First-principles data

crystal, space group, case, method, calculated gap between filled and empty levels [eV]
monoclinic Ga8P2As3Sb3, Pm, "neutral As-on-Ga antisite defect (site 6 of 8), 32 atoms per supercell", hybrid DFT (HSE06), 0.000